{"formula": "Bi2ZnSnO6", "sg": "P21/c", "xc": "HSE06 hybrid DFT", "calculated band gap [eV]": 4.03}
{"formula": "Zn3GaAlSe6", "sg": "R3", "case": "Li on Zn's site", "xc": "r2SCAN with HSE06 band edges", "remark": "further charges may be stable", "emission width at 300 K (electron capture at charge 0) [eV]": 0.37}
{"formula": "monoclinic Mg₈Ir₂Ag", "sg": "C2/m", "xc": "r2SCAN meta-GGA", "bulk modulus [GPa]": 63}
{"formula": "tetragonal Cu₂ZnO₄", "sg": "I4₁/a", "xc": "r2SCAN meta-GGA", "bulk over shear modulus": 2.59, "longitudinal sound speed [km/s]": 5.92, "transverse sound speed [km/s]": 2.99, "mean sound speed [km/s]": 3.35, "Debye temperature [K]": 469, "minimum lattice thermal conductivity [W/(m K)]": 1.5}
{"formula": "F4̄3m CuI(110)/I4̄2d CuAlS₂(110) interface", "xc": "r2SCAN+rVV10", "work of separation [J/m²]": 0.342, "shortest distance across [Å]": 2.20, "interface dipole [eV]": -0.658}
{"formula": "K3YU2O9", "sg": "P-3m1", "xc": "r2SCAN meta-GGA", "energy above hull [meV/atom]": 9, "cohesive energy [eV/atom]": 5.99, "density [g/cm³]": 5.81, "formation energy with spin-orbit coupling [eV/atom]": -3.144}
{"formula": "L12 Pt₃Sn", "sg": "Pm3̄m", "xc": "r2SCAN meta-GGA", "shear modulus [GPa]": 64, "Young's modulus [GPa]": 176}
{"formula": "C2/m Sc2Si2O7(110) on I-42d AgAlS2(101)", "xc": "r2SCAN+rVV10", "work of separation [J/m²]": 0.855, "shortest distance across [Å]": 1.75, "interface dipole [eV]": -1.08}
{"formula": "orthorhombic BaHf₆N₈", "sg": "Pmm2", "xc": "r2SCAN+rVV10", "net magnetic moment [μB/atom]": 0.00}
{"formula": "rhombohedral Sc₃Rh₄Ga", "sg": "R3̄m", "xc": "HSE06 hybrid DFT", "remark": "doubtful: the average over energy may be far from the value at the Fermi level itself, and can even change the other way", "density of states within about 0.4 eV of the Fermi level [states/eV per atom]": 0.195}
{"formula": "rhombohedral AgSiP", "sg": "R3m", "xc": "r2SCAN meta-GGA", "largest Pockels coefficient [pm/V]": 0.72, "largest n3r [pm/V]": 26.9, "largest n3r over the permittivity along the field [pm/V]": 2.36}
{"formula": "orthorhombic Pd₂MnIn", "sg": "Pmmm", "xc": "r2SCAN + spin-orbit coupling", "magnetic anisotropy constant [MJ/m³]": 0.56, "magnetic anisotropy energy [meV per magnetic atom]": 0.22}
{"formula": "tetragonal Ba₄CoCuAg₂N₂", "sg": "I4/mmm", "xc": "r2SCAN+rVV10", "calculated band gap [eV]": 0.00}
{"formula": "I4₁/amd TiO₂(101)/Immm CsS(101) heterojunction", "xc": "r2SCAN+rVV10 with HSE06 band edges", "valence offset (film less substrate) [eV]": -1.62, "conduction offset (film less substrate) [eV]": -0.726}
{"formula": "triclinic CuGa₂GeO₆", "sg": "P1", "xc": "r2SCAN meta-GGA", "hole mass (at 12° from the normal to the ac plane) [m_e]": 3.5, "hole mass (at 12° from [10−1]) [m_e]": 8.6, "hole mass (at 3° from [101]) [m_e]": 14}
{"formula": "Rb2CdP2Se6", "sg": "P21/c", "xc": "r2SCAN+rVV10", "elastic constant (C11) [GPa]": 66.6, "elastic constant (C12) [GPa]": 10.1, "elastic constant (C13) [GPa]": 10.9, "elastic constant (C22) [GPa]": 33.1, "elastic constant (C23) [GPa]": 14.7, "elastic constant (C33) [GPa]": 25.0}
{"formula": "tetragonal Ag₃Cu", "sg": "I4/mmm", "case": "at the lattice parameters of Pd₃Cu", "xc": "DFT-LDA", "density of states within about 0.2 eV of the Fermi level [states/eV per atom]": 0.248, "mean Fermi velocity [10⁵ m/s]": 13.07}
{"formula": "permingeatite (Cu₃SbSe₄)", "xc": "DFT-LDA", "density of states within about 0.2 eV of the Fermi level [states/eV per atom]": 0.306}
{"formula": "Sc2Pt4ZnSi3", "sg": "P-4m2", "xc": "r2SCAN meta-GGA", "states at the Fermi level per eV per atom of its element (Sc 3d)": 0.90, "states at the Fermi level per eV per atom of its element (Pt 5d)": 0.47, "states at the Fermi level per eV per atom of its element (Zn 3d)": 0.017, "states at the Fermi level per eV per atom of its element (Si 3p)": 0.40}
{"formula": "4H-SiC covered by a-Ge₀.₆Al₀.₄O₁.₁N₀.₄₇", "xc": "r2SCAN meta-GGA", "remark": "a learned potential made the glass", "insulator density [g/cm³]": 3.638, "insulator's optical permittivity": 3.116}
{"formula": "monoclinic LiAlSeS", "sg": "Cc", "xc": "r2SCAN meta-GGA", "energy above hull [meV/atom]": 5, "cohesive energy [eV/atom]": 4.03, "density [g/cm³]": 2.81}
{"formula": "I4̄2d ZnSiAs₂(110)/F4̄3m ZnS(110) heterojunction", "xc": "r2SCAN+rVV10 with HSE06 band edges", "remark": "not checked against measurements", "valence offset (film less substrate) [eV]": 1.61, "conduction offset (film less substrate) [eV]": -0.10}
{"formula": "crystalline IrRh deposited on a-ZrO₂, with 4.5 O/nm² at the interface", "xc": "r2SCAN meta-GGA", "remark": "a learned potential made the glass; this method failed its lab check", "effective work function [eV]": 5.516}
{"formula": "monoclinic Mg₆SSe₂Te₃", "sg": "Pm", "case": "+2.4% (100) biaxial strain, out-of-plane dimension fixed", "xc": "r2SCAN meta-GGA", "calculated band gap [eV]": 2.48}